- BaCr₂(SeO₃)₄ (space group P1̄): r²SCAN+U Neel temperature 8.8 K, mean-field ordering temperature 16 K, paramagnetic Curie temperature θ_p -0.18 K, width of the magnon spectrum 4.0 meV, speed of the fastest magnons 0.49 km/s, spin-wave velocity along the slowest direction 0.23 km/s
- YBi2O4Br (space group P4/mmm): r2SCAN meta-GGA zz component of the O electric-field-gradient tensor in its principal axis system 6.49 ×10²¹ V/m², oxygen electric field gradient (EFG) asymmetry parameter 0.90, O quadrupolar coupling constant C_Q (absolute value) 4.02 MHz, highest nuclear quadrupole resonance frequency of oxygen 1.08 MHz, zz component of the Br electric-field-gradient tensor in its principal axis system 4.06 ×10²¹ V/m², bromine electric field gradient (EFG) asymmetry parameter 0.00
- FrPaBr₆ (space group R3̄m): r²SCAN+rVV10 hole eff. mass (ab plane) 2.3 m_0, hole mass parallel to the c-axis 1.9 m_0
- ordered Hf₀.₅Ti₀.₅O₂ (space group I4̄m2): r2SCAN meta-GGA direction-averaged optical dielectric constant 4.941, static refractive index n(0) averaged over directions 2.223, signed birefringence (n_ε − n_ω) -0.122; vs measured: Hf0.5Ti0.5O2 (orthorhombic, Pbcn): refractive index = 2.2 (film, at 550 nm, annealed, XPS Hf:Ti 0.38:0.62)
- NiSe₄ (space group P1): r²SCAN+rVV10 (remark: the magnetic order is undecided) site magnetic moment (max.) 0.24 μ_B, μ_0M_s 0.02 T, modulus of the electron spin polarization P(E_F) 43 %, E(lowest non-FM order) − E(FM) 2 meV per magnetic atom
- SrAg2Zn2 (space group P4/nmm): r2SCAN meta-GGA maximum ρλ over the transport axes 20.1 ×10⁻¹⁶ Ω m²
- LaPSe3 (space group P21/m): r²SCANh (remark: without LO-TO splitting) ω_max(Γ) 388 cm⁻¹
- Nb2Rh9Zn (space group P4/mmm): r2SCAN meta-GGA plasma frequency 4.94 eV, rms electron group velocity at E_F 4.49 ×10⁵ m/s, product of resistivity and mean free path 9.71 ×10⁻¹⁶ Ω m², lowest Drude plasma frequency 3.91 eV, Drude plasma energy (maximum over directions) 5.39 eV, product of resistivity and electron mean free path along the most favourable axis 8.17 ×10⁻¹⁶ Ω m²
- Hf2VAl3 (space group P63/mmc): r2SCAN meta-GGA hafnium site moment -0.18 μ_B, vanadium site moment 2.05 μ_B
- Rb₂NaLiS₂ (space group Ibam): r²SCAN+rVV10 shifted to the HSE06 gap direct optical absorption onset E_onset at 1 μm⁻¹ 3.79 eV, calculated energy difference ΔE (absorption onset minus band gap) 0.11 eV, direct optical absorption onset E_onset at 10 μm⁻¹ 4.50 eV, direct absorption coefficient at 589 nm 0.00 per μm, ideal solar cell efficiency η (thickness L = 0.5 μm, direct absorption) 0.3 %
- SrIrP (space group P2₁3): PBEsol with spin–orbit coupling unscreened plasma energy ħω_pl 2.3 eV, r.m.s. band velocity at the Fermi level 0.44 ×10⁶ m/s, ħω_ln 16 meV, Allen–Dynes root-mean-square phonon frequency ω_2 25 meV, electron-phonon coupling constant λ times mean square phonon energy 160 meV², λ-weighted median phonon energy 15 meV
- FeTi2O2(PO4)2 (space group P21/c), (100) surface, ending in half a plane of Fe over O: r²SCAN+U Δz of surface Fe (positive away from the slab center) -0.83 Å
- Ta₂NiRuSn₂ (space group I4̄2d), valence-band holes: r²SCAN with spin–orbit coupling (remark: The undoped crystal's own electrons and holes change the coefficient by 10 μV/K or more up to 10¹⁹ per cm³ at 600 K and up to 10²⁰ at 900 K, and the second set's often at heavier doping and lower temperature too. Those values, of which some even have their sign reversed, hang on the gap, and on giving electrons and holes the same relaxation time. HSE06 gives these bands a gap of 0.64 eV) maximum power factor divided by relaxation time at 300 K 13 ×10¹⁰ W/(m K² s), maximum power factor divided by relaxation time at 600 K 30 ×10¹⁰ W/(m K² s), maximum power factor divided by relaxation time at 900 K 44 ×10¹⁰ W/(m K² s)
- SrMgP₃O₂N₅ (space group P2₁/c): r2SCAN meta-GGA zz component of the Sr electric-field-gradient tensor in its principal axis system -6.51 ×10²¹ V/m², strontium electric field gradient (EFG) asymmetry parameter 0.38, Sr quadrupolar coupling constant C_Q (absolute value) 48.0 MHz, highest nuclear quadrupole resonance frequency of strontium 7.90 MHz, zz component of the Mg electric-field-gradient tensor in its principal axis system -1.58 ×10²¹ V/m², magnesium electric field gradient (EFG) asymmetry parameter 0.53
- Ge₇S₈ (space group Imm2): r²SCAN+D4 volumetric mass density 3.40 g/cm3
- Au₂InPd₂Sb (space group P4̄m2): DFT (PBEsol) polarization-averaged intraband plasma energy 4.253 eV, free-carrier plasma energy in the ab plane 4.490 eV, ω_p ∥ c 3.733 eV, mean ρ_0 × λ over crystal directions 14.51 10⁻¹⁶ Ω m², ρλ perpendicular to the c-axis 14.04 10⁻¹⁶ Ω m², ρ_0λ along c 15.54 10⁻¹⁶ Ω m²